| Crystal | Method | Remark | Phonon contribution to the entropy at 300 K [k_B per atom] | ZPE [meV/atom] |
|---|---|---|---|---|
| amorphous Si37Se63 | r2SCAN+rVV10 | a learned potential made the glass | 4.04 | 40.7 |
| amorphous Ge35Se65 | r2SCAN+rVV10 | a learned potential made the glass | 4.75 | 28.7 |
| Co40Fe40Hf20 glass (at.%) | r2SCAN | a learned potential made the glass; some cells are partly ordered | 3.92 | 33.0 |
| amorphous As34Te66 | r2SCAN+rVV10 | a learned potential made the glass | 5.77 | 19.7 |
| Co52Fe36B12 glass | r2SCAN | a learned potential made the glass | 3.26 | 43.2 |
| amorphous Si65N35 (at.%, 2.270 g/cc) | r2SCAN+rVV10 | a learned potential made the glass | 1.78 | 85.0 |
| Ta38Ni26W14B22 glass | r2SCAN | a learned potential made the glass | 3.58 | 44.6 |
| amorphous Ge25In16Sb11Se48 | r2SCAN+rVV10 | a learned potential made the glass | 5.09 | 23.7 |